Calculated properties

According to PBEsol on HSE06 bands, n-type carriers in ordered InAs0.25P0.75 (space group P-43m) has a drift mobility at 300 K of 7400 cm²/(V s), a weighted mobility at 300 K of 150 cm²/(V s), a diffusion coefficient at 300 K of 190 cm²/s, a momentum relaxation time at 300 K of 330 fs, an acoustic branches share of resistance to nearest 5 percent of 0.00 and a conductivity mass at 300 K of 0.079 m_e. At the PBEsol on HSE06 bands + spin-orbit coupling level, n-type carriers in wurtzite CdSe shows a drift mobility at 300 K (a) of 1000 cm²/(V s) and a drift mobility at 300 K (c) of 980 cm²/(V s). At the PBEsol on HSE06 bands level, n-type carriers in 2H-SnS2 (remark: The power factor isn't converged with the carriers' mesh of wavevectors) shows a drift mobility at 300 K of 55 cm²/(V s), a weighted mobility at 300 K of 130 cm²/(V s), a diffusion coefficient at 300 K of 1.4 cm²/s, a momentum relaxation time at 300 K of 15 fs, an acoustic branches share of resistance to nearest 5 percent of 10 and a conductivity mass at 300 K of 0.46 m_e.